DFT results

Task: estimate the r²SCAN result for monoclinic Zr4BTe4 (C2/m).
Answer: states at the Fermi level per eV per atom of its element (Zr 4d) 0.52, states at the Fermi level per eV per atom of its element (B 2p) 0.046, states at the Fermi level per eV per atom of its element (Te 5s) 0.002 and states at the Fermi level per eV per atom of its element (Te 5p) 0.085

Task: estimate the r²SCAN+rVV10 result for triclinic Gd6RuCl10 (P-1).
Answer: hole mass (at 4° from [1−10]) 5.6 m_e and hole mass (at 10° from [11−1]) 48 m_e

Task: estimate the r²SCAN result for MgZn2O3 (I4/mmm).
Answer: density 5.86 g/cm³ and cohesive energy 4.20 eV/atom

Q: What does r²SCAN give for MgAg4Zn3 (Pmm2)?
A: The permittivity at 633 nm (ε1) is -14 and the permittivity at 633 nm (ε2) is 13.

Q: What does r²SCAN+U give for monoclinic CaCrSiO5 (C2/c)?
A: The energy above hull is 40 meV/atom and the density is 3.77 g/cm³.

Q: What does r²SCAN+U give for the (001) surface of Fe2TiO5 (C2/c) (ending in O over Ti, from the bulk band edges)?
A: The surface ionization energy is 7.0 eV.

Task: estimate the r²SCAN+rVV10 result for tetragonal SrGeF4 (P4/nmm).
Answer: distance to the next valence band 0.00 eV

Task: estimate the HSE result for orthorhombic Ba5Si2N6 (P212121).
Answer: calculated band gap 2.5 eV

Q: What does r²SCAN give for LaAg2Au4 (I4/mmm)?
A: The elastic constant (C11) is 140 GPa, the elastic constant (C12) is 97.6 GPa, the elastic constant (C13) is 77.8 GPa, the elastic constant (C33) is 179 GPa, the elastic constant (C44) is 18.1 GPa and the elastic constant (C66) is 30.3 GPa.

Q: What does r²SCAN give for monoclinic Ni4AlSi (C2/m)?
A: The states at the Fermi level is 0.56 per eV per atom.

In experiments on NaF (Fm-3m), the zone-centre LO phonon is 418 cm⁻¹ (cubic).
Task: estimate the revPBE result for rock-salt NaF (Fm-3m).
Answer: highest phonon at Γ with LO-TO splitting 373 cm⁻¹ and LO phonon at Γ 373 cm⁻¹

Task: estimate the r²SCAN+rVV10 with HSE06 band edges result for the V_{Zn} defect in tetragonal MgZnTe2 (I-42d) (remark: further charges may be stable).
Answer: zero phonon line (electron capture at charge -1) 1.65 eV, relaxation energy (electron capture at charge -1) 0.38 eV, mean phonon energy (electron capture at charge -1) 20 meV, lower bound on the Huang Rhys factor (electron capture at charge -1) 18.5, classical barrier to nonradiative capture (electron capture at charge -1) 1.06 eV and emission peak if radiative (electron capture at charge -1) 1.27 eV